DFT results

We ran HSE on Sr4PSbICl in P2/m, no. 10 and found that its cell volume (Z = 1) is 287.3 Å³.
We ran r2SCAN+U on ScMoO2 in C2/c, no. 15 and found that its unit cell volume is 223.7 Å³ and its number of atoms in the cell is 16.
When ZrIBr in Pnma is calculated with vdW-DF3-opt2, the unit-cell volume (Z = 4) is 340.6 Å³ and the volume per atom is 28.38 Å³.
We ran PET-OMat-S (machine-learned potential) on Ni2Si in P-62m, no. 189 and found that its cell volume (Z = 3) is 99.00 Å³.
We ran r²SCAN on WOBr3 in Immm, no. 71 and found that its unit-cell volume is 539.0 Å³ and its number of formula units Z is 4.
When thorianite (ThO2) is calculated with r2SCAN+rVV10, the unit cell volume is 174.5 Å³ and the number of atoms in the cell is 12.
We ran PET-OMat-S (machine-learned potential) on rhombohedral LiMnO2 in R-3m (remark: not the ground state) and found that its unit cell volume (hexagonal axes) is 113.8 Å³ and its number of formula units Z is 3.
We ran r²SCAN on InZrS2 in R3m, no. 160 and found that its conventional cell volume (hexagonal axes) is 281.9 Å³ and its number of atoms in the cell is 12.
When Nb2O3F3 in P2, no. 3 is calculated with HSE, the volume of the unit cell is 259.5 Å³ and the number of formula units Z is 2.
When La5Rh3 in I-4 is calculated with r²SCAN, the unit cell volume (128 atoms) is 3653 Å³.
When NiICl in I4/m, no. 87 is calculated with r2SCAN+rVV10, the unit cell volume (24 atoms) is 598.6 Å³ and the volume per atom is 24.94 Å³.
We ran PET-OMAD-S (machine-learned potential) on ordered CaS0.5Te0.5 in R3m, no. 160 and found that its volume of the conventional unit cell (hexagonal axes, 12 atoms) is 430.1 Å³.
We ran r²SCAN on Mg6In5Bi in Cmmm and found that its unit cell volume is 563.0 Å³, its number of formula units Z is 2 and its volume per atom is 23.46 Å³.
When Ir2PtNiSi4 in Pm, no. 6 is calculated with GGA-PBEsol, the unit cell volume (8 atoms) is 111.2 Å³ and the volume per atom is 13.90 Å³.
We ran GGA-PBEsol on HfAu4Si in Cmmm, no. 65 and found that its unit cell volume (12 atoms) is 208.4 Å³.
We ran r²SCAN on AgAsSe in Pnma, no. 62 and found that its volume of the conventional unit cell (Z = 4) is 307.3 Å³.
When Mg2CdC3N6 in C2/m, no. 12 is calculated with PET-MAD-S 1.6 (machine-learned potential), the unit-cell volume is 279.1 Å³ and the number of atoms in the cell is 24.
When L12 ZrIr3 is calculated with r²SCAN, the volume of the conventional unit cell is 62.11 Å³ and the number of atoms in the cell is 4.
When L21 Cu2NiSn is calculated with GGA-PBEsol, the unit cell volume (16 atoms) is 213.5 Å³.
When Sb5BP6 in C2/m, no. 12 is calculated with TM, the cell volume V is 503.3 Å³ and the number of atoms in the cell is 24.
When beta-MoSi2 is calculated with GGA-PBEsol, the unit cell volume is 119.2 Å³ and the number of atoms in the cell is 9.
We ran GGA-PBEsol on NaCaCrF6 in P-31c, no. 163 and found that its volume of the unit cell (18 atoms) is 239.2 Å³.
When wurtzite BeS in P63mc is calculated with r2SCAN+rVV10, the conventional cell volume is 57.44 Å³, the number of formula units Z is 2 and the volume per atom is 14.36 Å³.
When NaZnAs in P-6m2 is calculated with MACE-MPA-0 (machine-learned potential), the volume of the conventional unit cell is 70.71 Å³ and the number of formula units Z is 1.